Calculations on hP16-tungsten triboride (P63/mmc, No. 194) with r2SCAN meta-GGA yield a real part of the dielectric constant at a wavelength of 633 nm of 6.7 and an ε2 at 633 nm of 20. Calculations on Hg2In2ClF (Pmc21, No. 26) with r²SCAN+rVV10 yield a real part of the dielectric constant at a wavelength of 633 nm of 9.2 and an ε2 at 633 nm of 18. With r2SCAN meta-GGA, we obtain for MoIr2 (Pnma, No. 62) a real part of the dielectric constant at a wavelength of 633 nm of 12 and an ε2 at 633 nm of 42. Calculations on CaNi4In6 (I-42m) with r2SCAN meta-GGA yield a real part of the dielectric constant at a wavelength of 633 nm of 7.9 and an ε2 at 633 nm of 28.